antiperovskite Mn4N was studied in rev-vdW-DF2, where its total spin moment equals 11.43 μB/formula unit.

Within SCAN+rVV10, Ir2PdCu3Fe6 (P4/mmm) (remark: another spin order may be lower) is found to have a total spin moment of 17.30 μB/formula unit.

PbGa2Fe5 (I4/mmm) was studied in DFT-PBEsol (remark: another spin order may be lower), where its total spin moment equals 9.65 μB/formula unit.

Within DFT-PBEsol, AlNiIrMn (Pmmm) (remark: another spin order may be lower) is found to have a total spin moment of 4.35 μB/formula unit.

Within r²SCAN+rVV10, NdSr2O3 (Immm) (remark: 4f moments left out) is found to have a total spin moment of 0.00 μB/formula unit.

PN2H (C2) was studied in DFT-PBE, where its total spin moment equals 0.00 μB/formula unit.

Within DFT (r2SCAN), ThPd5Ga2 (I4/mmm) is found to have a total spin moment of 0.00 μB/formula unit.

Y2Sr2Se5 (Pnnm) was studied in r²SCAN+rVV10, where its total spin moment equals 0.00 μB/formula unit.

Within DFT (r2SCAN), Ir5GdB3 (Pm) is found to have a total spin moment of 0.00 μB/formula unit.

Within hybrid DFT (HSE06), Fe3B (I-42m) is found to have a total spin moment of 8.23 μB/formula unit.

LiY2RuI2 (P-3m1) was studied in r²SCAN+rVV10, where its total spin moment equals 0.00 μB/formula unit.

Within r²SCAN+rVV10, HfTlSe2 (P-3m1) is found to have a total spin moment of 0.00 μB/formula unit.

GaNiCuF6 (P-31c) was studied in r²SCAN+U, where its total spin moment equals 0.00 μB/formula unit.

PtK2As2Se6 (P-3) was studied in r²SCAN+rVV10, where its total spin moment equals 0.00 μB/formula unit.

Within r²SCAN+rVV10, Zn3Ni2Zr (P6/mmm) is found to have a total spin moment of 0.00 μB/formula unit.

Within hybrid DFT (HSE06), Cd2MnO3 (P-3m1) (remark: another spin order may be lower) is found to have a total spin moment of 5.00 μB/formula unit.

Within r²SCAN+rVV10, Ge5C2F2 (P21/m) is found to have a total spin moment of 0.00 μB/formula unit.

FeIr4 (I4/m) was studied in SOGGA (remark: not the ground state), where its total spin moment equals 2.54 μB/formula unit.

Ta4GeB (P4/mcc) was studied in DFT (r2SCAN), where its total spin moment equals 0.00 μB/formula unit.

Within r²SCAN+rVV10, AgAuF4 (I4/mcm) is found to have a total spin moment of 0.00 μB/formula unit.

Within DFT (r2SCAN), Sr3SiO5 (P4/ncc) is found to have a total spin moment of 0.00 μB/formula unit.

RuMg (P4/mmm) was studied in DFT (r2SCAN) (remark: the magnetic order is undecided), where its total spin moment equals 0.00 μB/formula unit.

Ni3Co3FeMn (P-4m2) was studied in DFT-PBEsol (remark: another spin order may be lower), where its total spin moment equals 11.66 μB/formula unit.

GaMnAg2Se4 (Fmm2) was studied in hybrid DFT (HSE06) (remark: another spin order may be lower), where its total spin moment equals 4.0 μB/formula unit.

Within r²SCAN+U+rVV10, V2In2O7 (C2/m) (remark: the magnetic order is undecided) is found to have a total spin moment of 2.00 μB/formula unit.

Within DFT (r2SCAN), CoNaN (Cmcm) is found to have a total spin moment of 0.00 μB/formula unit.

PtCdBi (F-43m) was studied in r²SCAN+rVV10, where its total spin moment equals 0.00 μB/formula unit.

Pt7V (Fm-3m) was studied in LAK (remark: doubtful; another spin order may be lower), where its total spin moment equals 1.15 μB/formula unit.

Within DFT (r2SCAN), RhIrP (F-43m) is found to have a total spin moment of 0.00 μB/formula unit.

ZnMg2P2 (P2/m) was studied in DFT (r2SCAN), where its total spin moment equals 0.00 μB/formula unit.

Tb4PdGa12 (Im-3m) was studied in DFT (r2SCAN) (remark: 4f moments left out), where its total spin moment equals 0.00 μB/formula unit.

Within r²SCAN+rVV10, SrH3BO4 (Cc) is found to have a total spin moment of 0.00 μB/formula unit.